Calculated properties

MgCa2Cl6 in C2/m | r2SCAN+rVV10 | energy above the convex hull 41 meV per atom | atomisation energy per atom 4.14 eV per atom | mass per unit volume 2.26 g/cc
V5O9B in Cmc2_1 | r2SCAN+U | energy above the convex hull 83 meV per atom | mass per unit volume 3.50 g/cc